Calculated properties

| Formula | Space group | System | Method | Remark | Result | lab value |
|---|---|---|---|---|---|---|
| Hf2B2N | R-3m | - | r²SCAN, harmonic, at constant volume | - | harmonic heat capacity C$_{V}$ at 298 K (r2SCAN) 88.0 J/(mol K) | - |
| amorphous Ge33Te61Se6 | - | - | r²SCAN+rVV10 | a learned potential made the glass | phonon contribution to the entropy at room temperature 5.60 k_B per atom; ZPVE 20.8 meV/atom | - |
| Sn2GeSi | I-42d | - | r²SCAN, harmonic | - | r2SCAN first phonon gap ω$_{top}$/ω$_{bottom}$ (no gap = 1) 1.18; zero-point energy (r2SCAN) 34.3 meV/atom; phonon entropy at 298 K calculated with r2SCAN 135.6 J/(mol K) | - |
| Co$_{5}$Se$_{8}$ | #216 | (001)-oriented surface, 9.7 Å film | PBEsol+DMFT | - | electronic specific heat coefficient 24.50 mJ/(mol K²) | - |
| TaCrGaC | #186 | - | r²SCAN | - | distance to the convex hull 93 meV/atom; cohesive energy 5.79 eV/atom; density of states at the Fermi level 0.33 per eV per atom; γ$_{band}$ 3.16 mJ/(mol K²); volumetric mass density 9.90 g/cm^3; formation energy per atom including spin-orbit coupling -0.316 eV/atom | - |
| FeCoAl$_{2}$ | #123 | P4/mmm order with 67% unlike pairs | PBEsol+DMFT | - | electronic specific heat coefficient 17.104 mJ/(mol K²) | - |
| PbSn$_{2}$Te$_{3}$ | #164 | - | PET-OMAD-S (machine-learned potential) | - | wavenumber of the lowest-lying optical phonon at the Brillouin zone centre (negative if imaginary) 35.87 cm^-1; mean coefficient of linear thermal expansion at room temperature 27.18 10⁻⁶/K; linear thermal expansion coefficient perpendicular to the c axis at room temperature 6.129 10⁻⁶/K; linear expansion coefficient α$_{∥c}$ at room temperature 69.29 10⁻⁶/K; Grüneisen parameter at room temperature 2.690; C$_{p}$ at room temperature 157.62 J/(mol K) | - |
| Nb$_{4}$SiTe$_{4}$ | #55 | - | r²SCAN+rVV10 | - | distance to the convex hull 0.0 meV/atom; cohesive energy 5.37 eV/atom; density of states at the Fermi level 0.13 per eV per atom; γ$_{band}$ 2.61 mJ/(mol K²); volumetric mass density 6.39 g/cm^3; formation energy per atom including spin-orbit coupling -0.706 eV/atom | - |
| K$_{4}$CdAs$_{2}$ | #166 | - | PET-OMAD-S (machine-learned potential) | - | entropy at 298.15 K 331.03 J/(mol K) | - |
| Ti$_{2}$MoGe$_{2}$Si$_{4}$ | #21 | - | PBEsol+DMFT | - | electronic specific heat coefficient 6.741 mJ/(mol K²) | - |
| Mg3SeS2 | Cc | - | r²SCAN | - | C$_{V}$ at 50 K 29.4 J/(mol K); C$_{V}$ at 100 K 70.2 J/(mol K); C$_{V}$ at 200 K 117.0 J/(mol K); C$_{V}$ at 298 K 133.2 J/(mol K); C$_{V}$ at 600 K 145.2 J/(mol K); C$_{V}$ at 1000 K 148.2 J/(mol K) | - |
| Ti$_{3}$Mn$_{2}$Fe | #123 | -1.5% biaxial strain in the (001) plane | PBEsol+DMFT | - | electronic specific heat coefficient 12.696 mJ/(mol K²) | - |
| AgNi$_{4}$S$_{8}$ | #216 | - | r²SCAN | - | distance to the convex hull 96 meV/atom; cohesive energy 3.78 eV/atom; density of states at the Fermi level 0.41 per eV per atom; γ$_{band}$ 12.6 mJ/(mol K²); volumetric mass density 4.41 g/cm^3 | - |
| AgSnF6 | P-1 | - | r²SCAN | - | C$_{V}$ at 50 K 45.6 J/(mol K); C$_{V}$ at 100 K 94.4 J/(mol K); C$_{V}$ at 200 K 146.4 J/(mol K); C$_{V}$ at 298 K 169.6 J/(mol K); C$_{V}$ at 600 K 190.4 J/(mol K); C$_{V}$ at 1000 K 196.0 J/(mol K) | - |
| RuRh$_{2}$Ga$_{3}$ | #164 | - | r²SCAN | - | distance to the convex hull 0.0 meV/atom; cohesive energy 4.93 eV/atom; density of states at the Fermi level 0.21 per eV per atom; γ$_{band}$ 2.88 mJ/(mol K²); volumetric mass density 10.61 g/cm^3 | - |
| CaZr$_{2}$Ni$_{9}$ | #166 | - | r²SCAN | - | distance to the convex hull 48 meV/atom; cohesive energy 4.90 eV/atom; density of states at the Fermi level 0.86 per eV per atom; γ$_{band}$ 24.5 mJ/(mol K²); volumetric mass density 7.75 g/cm^3 | - |
| antiperovskite Ti$_{3}$AlC | - | - | PBEsol+DMFT | - | electronic specific heat coefficient 7.580 mJ/(mol K²) | - |
| HfV$_{2}$N$_{3}$ | #187 | - | PBEsol+DMFT | - | electronic specific heat coefficient 5.394 mJ/(mol K²) | - |
| alpha-tetragonal B | - | - | r²SCAN | - | distance to the convex hull 97 meV/atom; cohesive energy 6.09 eV/atom; density of states at the Fermi level 0.28 per eV per atom; γ$_{band}$ 0.65 mJ/(mol K²); volumetric mass density 2.33 g/cm^3 | density 2.31 g/cm³ (α-tetragonal, possibly impurity-stabilised); B (phase not stated): cohesive energy 565 kJ/mol (enthalpy of atomization) |
| YCoZn | #62 | - | r²SCAN | - | distance to the convex hull 128 meV/atom; cohesive energy 3.61 eV/atom; density of states at the Fermi level 0.67 per eV per atom; γ$_{band}$ 4.74 mJ/(mol K²); volumetric mass density 6.56 g/cm^3 | - |
| Fe5Al4Si | P4/mmm | +3% biaxial strain in the (110) plane, other dimensions held | PBEsol+DMFT | - | electronic specific heat coefficient 53.93 mJ/(mol K²) | - |
| BaGe(BO$_{3}$)$_{2}$ | #148 | - | r²SCAN | - | phonon entropy at 50 K 13 J/(mol K); phonon entropy at 100 K 42 J/(mol K); phonon entropy at 200 K 105 J/(mol K); phonon entropy at 298 K 160 J/(mol K); phonon entropy at 600 K 290 J/(mol K); phonon entropy at 1000 K 404 J/(mol K) | - |
| V$_{2}$RuRh | #38 | - | r²SCAN | - | distance to the convex hull 22 meV/atom; cohesive energy 5.63 eV/atom; density of states at the Fermi level 0.61 per eV per atom; γ$_{band}$ 5.76 mJ/(mol K²); volumetric mass density 9.43 g/cm^3 | - |
| Zr$_{2}$AlGe$_{3}$ | #38 | - | r²SCAN | - | distance to the convex hull 1 meV/atom; cohesive energy 5.07 eV/atom; density of states at the Fermi level 0.25 per eV per atom; γ$_{band}$ 3.60 mJ/(mol K²); volumetric mass density 6.52 g/cm^3 | - |